| crystal | symmetry | case | observed | functional | remark | result |
|---|---|---|---|---|---|---|
| Ba3P (barium phosphide) | R-3m | - | - | r2SCAN+rVV10 | - | normalized volume derivative of the magnetic moment, (V/M)(dM/dV) -0.09; hydrostatic bulk modulus 12.3 GPa |
| AgNpBr6 (silver neptunium bromide) | C2/m | - | - | r2SCAN+rVV10 | - | E_form -1.12 eV/atom |
| F-43m BP(111)B on P63/mmc LiO(0001) | - | - | - | r2SCAN+rVV10 with HSE06 band edges | - | valence band discontinuity ΔE_v (positive if higher in BP) 0.44 eV; conduction band discontinuity ΔE_c (positive if higher in BP) -1.97 eV |
| hexagonal Hf (0001)/orthorhombic AlInN2 (110) [wurtzite (10-10)], coincidence cell 2 | - | - | - | r2SCAN+rVV10 with HSE06 band edges | this method failed a lab check: a barrier's change between two metals on one substrate | E_c − E_F at the interface 0.284 eV; E_F − E_v at the interface 2.23 eV |
| Sn8TeO7 | Cm | - | - | SOGGA | - | CBM effective mass 0.55 mₑ |
| La2PtAu | P21/m | - | - | r²SCAN | - | bulk modulus B_0 78 GPa |
| wurtzite-stannite Ag2HgSnS4 | - | - | band gap 1.32 eV (wurtzite-stannite); Ag2HgSnS4 (orthorhombic): density 5.774 g/cm³ (calculated from lattice parameters, X-ray) | HSE06+D3 | - | computed minimum direct band gap 1.12 eV; mass per unit volume 5.79 g/cm³; energy relative to the most stable decomposition products -8 meV per atom |
| RbInSnBr6 | P312 | - | - | LDA | doubtful: it includes the strain energy of another functional's geometry | E_form -1.26 eV/atom |
| CsRbAgCl3 (cesium rubidium silver chloride) | P2_1/m | - | - | r2SCAN+rVV10 | - | ΔE_hull 55 meV per atom; energy of cohesion 3.17 eV/atom; mass per unit volume 3.38 g/cm³ |
| SrCrF6 (strontium chromium fluoride) | C2/m | - | - | r2SCAN+U | - | T_Curie 5.6 K; T_ord (mean field) 7.6 K; asymptotic Curie temperature 7.6 K; energy span of the magnon dispersion 3.6 meV; quadratic spin-wave dispersion coefficient 7.5 meV Å²; exchange stiffness coefficient 0.06 pJ/m |
| LiLa2CuO2Se2 | P-4m2 | - | - | rMS-RPBEl | - | E_form -2.18 eV/atom |
| Sc2MgIn intermetallic | Cmcm | - | - | r²SCAN | - | average QTAIM atomic volume of Sc 15.3 Å^3; average QTAIM atomic volume of Mg 15.8 Å^3; average QTAIM atomic volume of In 43.4 Å^3 |
| F-43m ScPtSb(100) on F-43m AlSb(100), fit 2 | - | - | - | r2SCAN+rVV10 | - | work of separation 2.04 J m-2; d_min (film–substrate) 2.54 Å; interface dipole potential step ΔV -0.568 eV |
| BaGaAlTe4 | P4/nbm | Si on Al's site, in the growth that favours it most | - | r2SCAN+rVV10 with HSE06 band edges | - | midgap formation energy 0.17 eV |
| YCrMnSi2 (yttrium chromium manganese silicide) | I-4m2 | - | - | r²SCAN | - | computed bandgap 0.00 eV |
| InWO4 (indium tungsten oxide) | P2_1/c | - | - | r2SCAN+U | - | average volume per atom 12.1 A^3/atom |
| Ba3SeS2 | P-3m1 | - | - | r2SCAN+rVV10 | - | bulk/shear modulus ratio 1.75; longitudinal sound velocity 4.15 km/s; transverse wave speed c_T 2.37 km/s; average elastic wave velocity v_m 2.63 km/s; Debye temperature θ_D 242 K; κ_min 0.47 W m-1 K-1 |
| YAgPd6O8 (yttrium silver palladium oxide) | Pm-3 | - | - | r²SCAN | - | reflectance (λ = 450 nm) 35 %; reflectance (λ = 550 nm) 35 %; reflectance (λ = 633 nm) 41 %; reflectance (λ = 650 nm) 43 % |
| BaSrMnO4 (barium strontium manganese oxide) | I4mm | at 600 kelvin | - | r2SCAN+U | - | third- to second-order force ratio F_3/F_2 in percent at classical thermal displacements 20; four-phonon scattering as a percentage of all scattering of heat-carrying phonons 9; percentage contribution of tunneling to thermal conductivity 12 |
| C19H16BrP | P21 | - | - | r2SCAN+rVV10 | - | mean energy of the filled bromine 4p states measured from the valence band edge -3.03 eV |
| monazite SmPO4 | - | at 300 kelvin | - | r²SCAN | - | intragrain lattice thermal conductivity along a for a grain size of 100 nm 3.1 W m-1 K-1; lattice thermal conductivity κ_L of an individual 100 nm crystallite along the b axis 2.6 W m-1 K-1; c-axis κ_ph within one 100 nm crystallite 2.9 W m-1 K-1 |
| Tl3Cu2ZnF9 (thallium copper zinc fluoride) | P-3m1 | - | - | r²SCAN | - | absolute local spin moment on Cu including SOC 0.76 Bohr magnetons; total spin moment (SOC included) 1.99 μB per formula unit |
| NbPdCu2 intermetallic | Pmmn | - | - | r²SCAN | - | magnitude of the Pd quadrupole coupling constant 67.5 MHz; highest-frequency Pd NQR line 19.7 MHz; Cu-site V_zz 1.95 ×10²¹ V/m²; copper electric field gradient (EFG) asymmetry parameter 0.30; magnitude of the Cu quadrupole coupling constant 10.4 MHz; highest-frequency Cu NQR line 5.25 MHz |
| Ca2Zn5Ge3 (calcium zinc germanide) | P-4m2 | - | - | r²SCAN | - | plasma frequency 4.43 eV; r.m.s. Fermi speed 6.93 ×10⁵ m/s; interconnect figure of merit ρλ 18.9 ×10⁻¹⁶ Ω m²; minimum unscreened plasma frequency 2.58 eV; largest principal plasma frequency 5.10 eV; product of resistivity and electron mean free path along the most favourable axis 14.8 ×10⁻¹⁶ Ω m² |
| trigonal Ag2F (01-11) deposited on orthorhombic Ba2PdF6 (100) | - | - | - | r2SCAN+rVV10 | this method failed a lab check: work of separation | work of separation 0.942 J m-2 |
| Ga2SiF6 | Fm-3m | - | - | r²SCAN | - | number of 4s electrons per gallium atom in filled states 1.9; mean energy of the filled gallium 4s states measured from the valence band edge -1.15 eV; number of 4p electrons per gallium atom in filled states 0.4; mean energy of the filled gallium 4p states measured from the valence band edge -3.72 eV; number of 3p electrons per silicon atom in filled states 0.7; mean energy of the filled silicon 3p states measured from the valence band edge -5.62 eV |
| BiGa2S4 (bismuth gallium sulfide) | P4/nnc | mobile holes (h⁺) | - | HSE06 + spin-orbit coupling | - | max. power factor/τ (T = 300 K) 10 ×10¹⁰ W/(m K² s); max. power factor/τ (T = 600 K) 17 ×10¹⁰ W/(m K² s); max. power factor/τ (T = 900 K) 20 ×10¹⁰ W/(m K² s) |
| R-3m YOF(01-12) on I41/a SrZnF4(112) | - | - | - | r2SCAN+rVV10 | - | work of separation 1.58 J m-2; d_min (film–substrate) 1.92 Å; interface dipole potential step ΔV 0.32 eV |
| Ta2Ga2Al | C2/c | - | - | r²SCAN | - | interband part of Im ε(ω) at a photon energy of 0.5 eV 51; interband part of Im ε(ω) at a photon energy of 0.75 eV 31; interband part of Im ε(ω) at a photon energy of 1 eV 26; interband part of Im ε(ω) at a photon energy of 1.25 eV 25; interband part of Im ε(ω) at a photon energy of 1.5 eV 24; interband part of Im ε(ω) at a photon energy of 2 eV 20 |
| YZr3N4 (yttrium zirconium nitride) | Cmmm | (201) face, outermost layer YZr3N4, subsurface YZr3N4 | - | r²SCAN | - | vertical relaxation of surface nitrogen (negative towards the centre of the slab) 0.01 Å; vertical relaxation of surface zirconium (negative towards the centre of the slab) -0.15 Å; vertical relaxation of surface yttrium (negative towards the centre of the slab) 0.06 Å |
| Ti6Rh5Pd | Immm | - | - | r²SCAN | - | average QTAIM atomic volume of Ti 9.8 Å^3; average QTAIM atomic volume of Rh 20.0 Å^3; average QTAIM atomic volume of Pd 19.3 Å^3 |
| GaCrTeO6 | P4_2nm | at 600 kelvin | - | r2SCAN+U | - | frequency at which the normalised accumulated lattice thermal conductivity reaches 50% 93 1/cm; frequency at which the normalised accumulated lattice thermal conductivity reaches 90% 201 1/cm |